{"compound": "TiAuGa intermetallic", "space_group": "F-43m, no. 216", "method": "DFT (r2SCAN)", "mean electron effective mass [electron masses]": 0.91}
{"compound": "Ca3Al2P4", "space_group": "C2/c", "system": "(001) surface", "method": "r2SCAN+rVV10", "surface energy [J/m²]": 0.92}
{"compound": "MgMn4O8", "space_group": "Pc", "method": "r2SCAN+U and HSE06", "elastic constant (C44) [GPa]": 76.4, "elastic constant (C55) [GPa]": 77.6, "elastic constant (C66) [GPa]": 39.6, "elastic constant (C15) [GPa]": -5.7, "elastic constant (C25) [GPa]": -0.4, "elastic constant (C35) [GPa]": -1.3}
{"compound": "a-Ge5Sb17Se58Te20", "method": "r2SCAN+rVV10", "remark": "a learned potential made the glass; its conductivities tend to be high", "Cahill-Pohl minimum thermal conductivity at 300 K [W/(m K)]": 0.25, "Cahill-Pohl minimum thermal conductivity at high temperature [W/(m K)]": 0.25, "longitudinal speed of sound [km/s]": 2.16, "transverse speed of sound [km/s]": 1.19}
{"compound": "Zr2CuSb3", "space_group": "P-4m2", "method": "DFT (r2SCAN)", "share of the positive part of the expansion at 300 K that modes with a negative Grüneisen parameter cancel, by r2SCAN [%]": 0.00, "mean linear thermal expansion at 300 K in the full quasi-harmonic approximation by r2SCAN [10⁻⁶/K]": 12.1, "product of Young's modulus and the square of r2SCAN's mean linear expansion at 300 K [J/(m³ K²)]": 15.9}
{"compound": "Sc5Sb4Te", "space_group": "Immm, no. 71", "method": "r2SCAN+rVV10", "net magnetic moment [μB per atom]": 0.00}
{"compound": "lanthanum iron silicide (LaFeSi)", "space_group": "Pnma, no. 62", "method": "DFT (r2SCAN)", "resistivity times mean free path along worst axis [×10⁻¹⁶ Ω m²]": 50.2}
{"compound": "c-Si", "system": "As-C pair (As_Si–C_i)", "method": "hybrid DFT (HSE06)", "binding energy (positive if they attract) (As_Si(+1) + C_i(0) → As_Si–C_i(+1)) [eV]": 0.21, "binding energy (positive if they attract) (As_Si(+1) + C_i(-1) → As_Si–C_i(0)) [eV]": 0.55, "binding energy (positive if they attract) (As_Si(+1) + C_i(-1) + e⁻ → As_Si–C_i(-1)) [eV]": 0.87}
{"compound": "Li3NbSe4", "space_group": "Pna21", "method": "hybrid DFT (HSE06)", "computed band gap [eV]": 2.64}
{"compound": "yttrium aluminum telluride (Y5Al2Te)", "space_group": "I4/mcm, no. 140", "method": "DFT (r2SCAN)", "volume [Å³ per atom]": 27.3}
{"compound": "NaPtPO4", "space_group": "I4/mcm, no. 140", "method": "MACE-MPA-0+D3(BJ) (machine-learned potential)", "elastic constant C44 [GPa]": 17.46, "highest zone-centre vibration of the computed cell [cm⁻¹]": 970.1, "Poisson's ratio (Hill average)": 0.286, "longitudinal speed of sound in a polycrystal [km/s]": 3.701, "transverse speed of sound in a polycrystal [km/s]": 2.025, "elastic Debye temperature [K]": 276.5}
{"compound": "Fe2Pd3Pt2", "space_group": "C2/m", "method": "DFT (r2SCAN)", "net magnetic moment [μB per atom]": 1.20}
{"compound": "lithium mercury oxide (Li2HgO2)", "space_group": "I4/mmm, no. 139", "method": "DFT (r2SCAN)", "electron mass (in the ab plane) [m_e]": 0.34, "electron mass (along c) [m_e]": 1.3}
{"compound": "CdSiTeO6", "space_group": "P312, no. 149", "method": "BEEF-vdW", "remark": "doubtful", "hole mass (harmonic mean over directions) [m_e]": 5.173}
{"compound": "strontium fluorapatite (Sr5(PO4)3F)", "method": "DFT (r2SCAN)", "rms displacement at 298 K (F, c) [Å]": 0.228, "rms displacement at 298 K (F, perpendicular to c) [Å]": 0.099}
{"compound": "Fm-3m SrSe(100) on P-3m1 HfS2(0001)", "method": "r2SCAN+rVV10", "work of separation [J/m²]": 0.334, "shortest distance across [Å]": 3.45, "interface dipole [eV]": -0.515}